First-principles data

| Compound | Symmetry | Method | Result |
|---|---|---|---|
| Sc5RuAl4 | P4/mmm | DFT-r2SCAN | electric field gradient (EFG) Vzz at ruthenium nuclei 0.42 ×10²¹ V/m²; Ru quadrupolar asymmetry parameter ηQ 0.00; absolute value of the nuclear quadrupole coupling constant of ruthenium 4.73 MHz; highest pure quadrupole resonance frequency of ruthenium 1.42 MHz |
| TlLaSe2 | P63/mmc | r2SCAN+rVV10 | electric field gradient (EFG) Vzz at selenium nuclei 1.68 ×10²¹ V/m²; Se quadrupolar asymmetry parameter ηQ 0.00 |
| LiMgCrF6 | P-31c | r2SCAN+U | electric field gradient (EFG) Vzz at lithium nuclei -0.057 ×10²¹ V/m²; Li quadrupolar asymmetry parameter ηQ 0.00; absolute value of the nuclear quadrupole coupling constant of lithium 0.055 MHz; highest pure quadrupole resonance frequency of lithium 0.028 MHz; electric field gradient (EFG) Vzz at magnesium nuclei -0.016 ×10²¹ V/m²; Mg quadrupolar asymmetry parameter ηQ 0.00 |
| C20H8NiS12 | P-1 | r2SCAN+rVV10 | electric field gradient (EFG) Vzz at nickel nuclei -14.2 ×10²¹ V/m²; Ni quadrupolar asymmetry parameter ηQ 0.22; absolute value of the nuclear quadrupole coupling constant of nickel 55.5 MHz; highest pure quadrupole resonance frequency of nickel 28.0 MHz |